DFT results

Formula, Space group, Case, Functional, Remark, Result
Y6In3O2, I4/mmm, -, r2SCAN, -, plasma energy 1.9 eV; root mean square Fermi speed 0.29 ×10⁶ m/s; states of both spins at Fermi level 0.41 per eV per atom; electron phonon coupling lambda 0.21; transport electron phonon coupling 0.24; phonon energy below which half of the transport coupling lies 13 meV
Sc3Ti2TaN6, C2/m, -, r2SCAN, -, wavelength (dip in reflectance) 410 nm; reflectance (dip in reflectance) 15 %
Bi12SnO20, I23, "(310) surface, ending in Bi (out of Bi2O4) over half a plane of O, O, 2 O, half a plane of O, BiO4 (out of Bi2O4) and Bi2O", r2SCAN, -, outer atoms move out from slab middle (Bi) -0.14 Å
Sr₂Rh₄Sn₃Bi, "P4̄m2, tetragonal", -, r2SCAN, -, nearest neighbours (Rh–Sn) 2.62 Å; nearest neighbours (Rh–Bi) 2.70 Å; nearest neighbours (Sr–Rh) 3.47 Å
SrTi₂O₅(001) surface, "C2, monoclinic", "terminated by half a plane of Sr, with O beneath, from the bulk band edges", HSE06, -, surface electron affinity 1.87 eV
CoCuAl, "I4mm, tetragonal", +1.5% uniaxial strain along [100], PBEsol+DMFT, -, largest lasting moment of a d shell in the paramagnet 0.187 μB; largest instantaneous moment of a d shell 1.371 μB; mass enhancement of the quasiparticles 1.373
MgZrHg₂, "P4/mmm, tetragonal", -, r2SCAN, -, reflectance (450 nm) 57 %; reflectance (550 nm) 54 %; reflectance (633 nm) 52 %; reflectance (650 nm) 51 %
LaTaNbPt₂, "I4̄m2, tetragonal", -, PBEsol, doubtful: the cell is unstable against strain in DFT, elastic constant C11 150.7 GPa; elastic constant C12 107.0 GPa; elastic constant C13 160.0 GPa; elastic constant C33 199.9 GPa; elastic constant C44 -20.03 GPa
Fe₂Ni₂Ga, "R3̄m, rhombohedral", -, r²SCAN with spin–orbit coupling, -, spin magnetisation 1.33 T
MgScNO, "P4/mmm, tetragonal", -, HSE06, -, calculated band gap 2.00 eV
Rb₄Cd₂PbGe, "Amm2, orthorhombic", -, r2SCAN, -, mean electron mass 0.53 m_e
KTl₂WCl₈, "P2/m, monoclinic", -, r²SCAN+U+rVV10, -, energy above hull 99 meV/atom; density 4.22 g/cm³
YCoGa, "Pnma, orthorhombic", -, r2SCAN, -, "electrons per atom (filled shells, Y 4d) 2.2; band centre from the Fermi level (filled shells, Y 4d) -2.14 eV; electrons per atom (filled shells, Co 3d) 7.8; band centre from the Fermi level (filled shells, Co 3d) -1.98 eV; electrons per atom (filled shells, Ga 4s) 1.2; band centre from the Fermi level (filled shells, Ga 4s) -6.70 eV"
La₆Sn₂NF, "Fm3̄m, cubic", -, r²SCAN+rVV10, "metallic, and in good metals electrons carry most of the heat", bulk over shear modulus 1.96; longitudinal sound speed 4.06 km/s; transverse sound speed 2.24 km/s; mean sound speed 2.49 km/s; Debye temperature 250 K; minimum lattice thermal conductivity 0.54 W/(m K)
AgMn₂GaTe₄, "I4̄2m, tetragonal", -, HSE06, without LO-TO splitting, top optical phonon 201 cm-1
Cs₂TeBr₂F₄, "I4/mmm, tetragonal", -, r²SCAN+rVV10, -, energy above hull 91 meV/atom; cohesive energy 3.33 eV/atom; density 3.81 g/cm³; formation energy with spin-orbit coupling -2.151 eV/atom
BaSn₂O₂(OH)₂, "P2₁/m, monoclinic", -, HSE06, -, calculated layer band gap 3.92 eV
W2MnFe3, R-3m, -, r²SCAN with spin–orbit coupling, -, "orbital moments (spins along c, Mn) 0.030 μB; orbital moments (spins along c, Fe) 0.073 μB; orbital moments (spins along a, W) -0.009 μB; orbital moments (spins along a, Fe) 0.084 μB"
CaYCuGa, "F4̄3m, cubic", -, r2SCAN, -, elastic constant (C11) 78.8 GPa; elastic constant (C12) 48.5 GPa; elastic constant (C44) 44.7 GPa
BeMgSi₂As₄, "I4̄2m, tetragonal", on the lattice of BeMgGe2As4, PET-OMAD-S (machine-learned potential), -, lowest optical phonon at the zone centre (negative if imaginary) 92.57 cm⁻¹
K₂H₇P₃O₉, "P1̄, triclinic", n-type carriers, HSE06 with spin–orbit coupling, -, Seebeck coefficient at 900 K (doping 1e+18 per cm³) -742 μV/K; Seebeck coefficient at 900 K (doping 1e+19 per cm³) -543 μV/K; Seebeck coefficient at 900 K (doping 1e+20 per cm³) -344 μV/K; Seebeck coefficient at 900 K (doping 1e+21 per cm³) -143 μV/K
Pb₂B₂O₅, "P1, triclinic", "missing boron atom, site 1a at 0.49 0.86 0.39, in the growth that favours it most", r²SCAN with HSE06 band edges, further charges may be stable, formation energy with Fermi level in mid gap 2.43 eV
KSn₂Br₅, "I4/mcm, tetragonal", -, r²SCAN+rVV10, -, field gradient Vzz (K) 0.39 ×10²¹ V/m²; field gradient's asymmetry (K) 0.00; quadrupole coupling size (K) 0.564 MHz; highest NQR line (K) 0.282 MHz; field gradient Vzz (Sn) 12.1 ×10²¹ V/m²; field gradient's asymmetry (Sn) 0.67
CaPt₂SnSi, "P4/nmm, tetragonal", -, r2SCAN, -, mean Bader basin volume (Ca) 13.5 Å³; mean Bader basin volume (Pt) 25.9 Å³; mean Bader basin volume (Sn) 20.6 Å³; mean Bader basin volume (Si) 11.8 Å³